DFT results

Q: What does r2SCAN with HSE06 band edges give for N on Se's site in CuScHfSe4 [Imma] (site 8h at 0 0.01 0.25, in the growth that favours it most)?
A: The formation energy with Fermi level in mid gap is 1.18 eV.

Q: What does r2SCAN with HSE06 band edges give for a Cl monovacancy in LiCl·H2O [Cmcm] (under the most favorable growth conditions for the defect)?
A: The formation energy with Fermi level in mid gap is 1.15 eV.

Task: estimate the r2SCAN with HSE06 band edges result for a Ga monovacancy in GaZn2AgSe4 [I-42m] (under the most favorable growth conditions for the defect) (remark: further charges may be stable).
Answer: formation energy with Fermi level in mid gap 1.79 eV

Task: estimate the r2SCAN with HSE06 band edges result for interstitial Ca in ZnCa2N2 [I4/mmm] (under the most favorable growth conditions for the defect) (remark: further charges may be stable).
Answer: formation energy with Fermi level in mid gap 3.20 eV